Computed values

Task: estimate the Boltzmann equation in r2SCAN+rVV10 result for niobium tetrafluoride (NbF4) [I4/mmm] (temperature: 300).
Answer: average relative linewidth ⟨Γ/ω⟩ at 300 K from the r2SCAN phonon Boltzmann equation 5.35 % and coherence fraction κC/(κP + κC) at 300 K from r2SCAN BTE calculations 12.04 %